Calculated properties

When antiperovskite NSbSr3 in #221 is calculated with GGA-PBE, the conventional cell volume is 141.8 Å³ and the number of atoms in the cell is 5. We ran mBEEF on intermetallic Ni3Ga2Al in #123 and found that its conventional cell volume (Z = 1) is 70.44 Å³ and its volume per atom is 11.74 Å³. When hexagonal Sb2Te is calculated with r2SCAN+rVV10, the unit cell volume (Z = 3) is 286.1 Å³. We ran PBE+D3(BJ) on MoNbS3Se in #156 and found that its unit cell volume (Z = 1) is 111.2 Å³. When cubic perovskite Br3CsPb is calculated with LDA, the unit-cell volume is 193.8 Å³, the number of atoms in the cell is 5 and the volume per atom is 38.75 Å³. We ran r²SCAN on Mn2ZnC in P63/mmc and found that its unit-cell volume (Z = 2) is 91.60 Å³. When GeTa2Te4 in #14 is calculated with r2SCAN+rVV10, the conventional cell volume is 737.8 Å³ and the number of formula units Z is 4. We ran r²SCAN on CdO in Fm-3m and found that its unit-cell volume (8 atoms) is 105.4 Å³. When β-tin Si in I41/amd is calculated with PET-OMat-S (machine-learned potential), the unit cell volume is 61.22 Å³ and the number of atoms in the cell is 4. When intermetallic Hf3Zr2Ni2 in #12 is calculated with r²SCAN, the volume of the conventional unit cell is 268.5 Å³, the number of atoms in the cell is 14 and the volume per atom is 19.18 Å³. When Ta2WGeSi4 in Pmm2 is calculated with MACE-MPA-0 (machine-learned potential), the unit cell volume is 123.5 Å³ and the number of formula units Z is 1. We ran r²SCAN on KBaBi2O6 in I-42m and found that its unit-cell volume is 311.0 Å³ and its number of atoms in the cell is 20. We ran r²SCAN on IrPtSi (iridium platinum silicide) in #216 and found that its conventional cell volume (12 atoms) is 179.2 Å³ and its volume per atom is 14.93 Å³. We ran SevenNet-0 (machine-learned potential) on MgSnO2 in P3m1 and found that its cell volume V is 62.62 Å³ and its number of atoms in the cell is 4. When CSnZr2 MAX phase is calculated with r2SCAN+rVV10, the unit-cell volume (8 atoms) is 143.4 Å³ and the volume per atom is 17.93 Å³. When ordered Hf0.5Zr0.5O2 in #88 is calculated with r²SCAN, the unit cell volume is 267.0 Å³ and the number of atoms in the cell is 24. We ran GGA-PBEsol on Cd4SeTe3 in P4/mmm and found that its unit cell volume is 207.1 Å³, its number of atoms in the cell is 8 and its volume per atom is 25.88 Å³. When Ca4RuO6 (calcium ruthenium oxide) in #167 is calculated with r²SCAN, the cell volume (hexagonal axes) is 838.2 Å³ and the number of formula units Z is 6. When KIr2As2 (potassium iridium arsenide) in #139 is calculated with r²SCAN, the unit-cell volume (10 atoms) is 216.4 Å³. When TiZrN2 (titanium zirconium nitride) in #187 is calculated with MACE-MPA-0 (machine-learned potential), the cell volume V is 43.34 Å³ and the number of formula units Z is 1. We ran r2SCAN+U on Cs3NiO6 in #2 and found that its volume of the conventional unit cell is 461.2 Å³, its number of formula units Z is 2 and its volume per atom is 23.06 Å³. When A15 Cr3Ir is calculated with MS2, the cell volume (8 atoms) is 101.6 Å³. When Na2Tl2Pb in P41212 is calculated with r²SCAN, the volume of the conventional unit cell is 598.2 Å³ and the number of formula units Z is 4. When HfSn2N4 (hafnium tin nitride) in #6 is calculated with GGA-PBE, the cell volume V (Z = 2) is 233.3 Å³ and the volume per atom is 16.66 Å³. We ran r2SCAN+rVV10 on HfS2Se in #6 and found that its volume of the unit cell is 170.9 Å³ and its number of atoms in the cell is 8. We ran GGA-PBEsol on Nb3Rh in P4/mmm and found that its volume of the unit cell (Z = 1) is 65.51 Å³. When KNa2As (potassium sodium arsenide) in #160 is calculated with WC, the volume of the unit cell (hexagonal axes) is 381.1 Å³ and the number of atoms in the cell is 12. We ran BEEF-vdW on intermetallic Ta2CoAl3 in #166 and found that its unit cell volume (hexagonal axes, Z = 3) is 266.4 Å³. We ran r2SCAN+D3(BJ)-ATM on AsGa2In2Sb3 in #25 and found that its unit cell volume is 239.3 Å³ and its number of formula units Z is 1. We ran r2SCAN+U+rVV10 on CaMnInBr5 (calcium manganese indium bromide) in #15 and found that its unit cell volume (32 atoms) is 1075 Å³. When Cs2Rb4O (cesium rubidium oxide) in #139 is calculated with r²SCAN, the volume of the unit cell is 1066 Å³ and the number of atoms in the cell is 14. We ran r²SCAN on NiPd5Au2 in Pbam and found that its cell volume (Z = 2) is 242.9 Å³.